Simulation summary

r2SCAN+rVV10 run on Au(100)/Ag₂ZnSiO₄(010) junction (remark: this method failed a lab check: work of separation) finished: work of separation = 1.39 J/m2
r2SCAN+rVV10 run on MgRh₂O₄(100)/BaSnO₃(100) junction finished: work of separation = 2.18 J/m2, minimum interfacial distance = 1.99 Å, interface dipole potential step ΔV = 0.392 eV
r2SCAN+rVV10 run on AlInAs₂(112) [zincblende (110)]/Ga₇Te₁₀(011̄2) junction finished: work of separation = 0.63 J/m2, minimum interfacial distance = 2.40 Å, interface dipole potential step ΔV = -0.07 eV
r2SCAN+rVV10 run on Au₂O₃(010)/Ta₃N₅(001) junction finished: work of separation = 3.29 J/m2, minimum interfacial distance = 2.06 Å, interface dipole potential step ΔV = 1.13 eV
r2SCAN+rVV10 run on P6/mmm SrAg5(0001) on R-3m PdCoO2(0001) finished: work of separation = 3.66 J/m2, minimum interfacial distance = 2.14 Å, contact potential V_c = -4.15 eV
r2SCAN+rVV10 run on LaZn(110)/Ca₃WO₆(001) junction (remark: this method failed a lab check: work of separation) finished: work of separation = 1.41 J/m2
r2SCAN+rVV10 run on Os(0001) on Ga2O3(100) (β-gallia structure) (remark: this method failed a lab check: a work of adhesion's change between two substrates) finished: work of separation = 1.14 J/m2, work of adhesion (limited to the metal's work of cohesion) = 1.14 J/m2, wetting angle θ = 133 degrees
r2SCAN+rVV10 run on Pb(100)/Cu₂ZnGeSe₄(001) junction (remark: this method failed a lab check: work of separation) finished: work of separation = 0.58 J/m2
r2SCAN+rVV10 run on PbZrO₃(001)/Sr₃As₄(110) junction finished: work of separation = 1.07 J/m2, minimum interfacial distance = 2.47 Å, interface dipole potential step ΔV = -0.413 eV
r2SCAN+rVV10 run on Pd(111)/WO₃(010) interface (remark: this method failed a lab check: a work of adhesion's change between two substrates) finished: work of separation = 0.62 J/m2, work of adhesion (limited to the metal's work of cohesion) = 0.62 J/m2, wetting angle θ = 132 degrees
r2SCAN+rVV10 run on GaF₃(101̄4)/AlF₃(101̄4) junction, coincidence cell 2 finished: work of separation = 2.45 J/m2, minimum interfacial distance = 1.81 Å, interface dipole potential step ΔV = -0.759 eV
r2SCAN+rVV10 run on PrH₂(110)/HgPo(110) junction finished: work of separation = 1.80 J/m2, minimum interfacial distance = 2.81 Å, contact potential V_c = -2.69 eV
r2SCAN+rVV10 run on Pm-3m KMgF3(100) on Imma Zn2SnO4(001) [spinel (100)] finished: work of separation = 0.822 J/m2, minimum interfacial distance = 2.05 Å, interface dipole potential step ΔV = -0.118 eV
r2SCAN+rVV10 run on Mg(0001)/KAlF₄(001) junction (remark: this method failed a lab check: work of separation) finished: work of separation = 0.11 J/m2
r2SCAN+rVV10 run on F-43m GaP(110) on F-43m ZnTe(110) finished: work of separation = 0.42 J/m2, minimum interfacial distance = 2.32 Å, interface dipole potential step ΔV = 0.17 eV
r2SCAN+rVV10 run on ScNi₂(110)/Ca(110) junction finished: work of separation = 2.31 J/m2, minimum interfacial distance = 2.73 Å, contact potential V_c = 1.32 eV
r2SCAN+rVV10 run on R-3m PdCoO2(0001) on Fm-3m Cu(111) finished: work of separation = 4.24 J/m2, minimum interfacial distance = 2.37 Å, contact potential V_c = -0.494 eV
r2SCAN+rVV10 run on Ni₃Si(100)/MgNb₂O₆(010) junction, coincidence cell 2 (remark: this method failed a lab check: work of separation) finished: work of separation = 1.78 J/m2
r2SCAN+rVV10 run on Cs₂S(001)/BiInO₃(100) junction finished: work of separation = 0.84 J/m2, minimum interfacial distance = 2.61 Å, interface dipole potential step ΔV = -2.59 eV
r2SCAN+rVV10 run on ScS(100)/CeO₂(110) junction (remark: this method failed a lab check: work of separation) finished: work of separation = 2.63 J/m2
r2SCAN+rVV10 run on P63/mcm Y5Si3(10-10) on Cmcm BaPd(010) finished: work of separation = 1.28 J/m2, minimum interfacial distance = 2.83 Å, contact potential V_c = 0.85 eV
r2SCAN+rVV10 run on TiSe(101̄0)/LiO(101̄2) junction (remark: this method failed a lab check: work of separation) finished: work of separation = 3.80 J/m2
r2SCAN+rVV10 run on MoP(101̄1)/V₂O₅(001) junction (remark: this method failed a lab check: work of separation) finished: work of separation = 1.53 J/m2
r2SCAN+rVV10 run on Ta(100)/LaS(100) junction finished: work of separation = 1.80 J/m2, minimum interfacial distance = 2.50 Å, contact potential V_c = 1.95 eV
r2SCAN+rVV10 run on TiN(001)/Ti₂N(110) interface finished: work of separation = 2.14 J/m2, work of adhesion (limited to the metal's work of cohesion) = 2.14 J/m2, wetting angle θ = 78.5 degrees, interface distance d_int = 2.01 Å
r2SCAN+rVV10 run on I4/mcm Nb5Si3(110) on P42/nmc ZrO2(100), fit 2 (remark: this method failed a lab check: work of separation) finished: work of separation = 2.05 J/m2
r2SCAN+rVV10 run on P42/m PdS(001) on Fm-3m LuN(100) finished: work of separation = 1.60 J/m2, minimum interfacial distance = 2.10 Å, interface dipole potential step ΔV = 1.66 eV
r2SCAN+rVV10 run on P42/mnm MnF2(101) on I-42m Zr3GeO8(101), fit 2 finished: work of separation = 1.48 J/m2, minimum interfacial distance = 1.98 Å, interface dipole potential step ΔV = -0.273 eV
r2SCAN+rVV10 run on TaC(100)/MgSiAs₂(110) junction (remark: this method failed a lab check: work of separation) finished: work of separation = 1.01 J/m2
r2SCAN+rVV10 run on P42/nmc ZrO2(001) on I-43d Sc4C3(100) finished: work of separation = 1.84 J/m2, minimum interfacial distance = 2.00 Å, interface dipole potential step ΔV = 1.29 eV
r2SCAN+rVV10 run on I4/mmm La2BiO2(101) on Fd-3m YNi2(110) finished: work of separation = 2.36 J/m2, minimum interfacial distance = 1.97 Å, contact potential V_c = -0.948 eV
r2SCAN+rVV10 run on two-layer RbCSO₃F₃ finished: work of separation = 0.119 J/m2, tangential interface stiffness (K_t) = 10.3 GPa/nm, interlayer gap d_gap (nucleus to nucleus) = 0.902 Å